Simulation summary

r2SCAN+rVV10 predicts that C₁₅H₁₅N₅O₂ (P1̄) has an average Bader volume of C of 10.4 Å3, an average Bader volume of H of 6.4 Å3, an average Bader volume of O of 15.6 Å3 and an average Bader volume of N of 11.2 Å3.
B3PW91 predicts that B₂PAs (Pmc2₁) has a theoretical band-gap energy of 2.06 eV.